First-principles data

r²SCAN+rVV10 run on Fd-3m HfW2(100) on top of I-4 Cu2ZnSnS4(100) (remark: this method failed a lab check: work of separation) finished: work of separation = 3.81 J/m2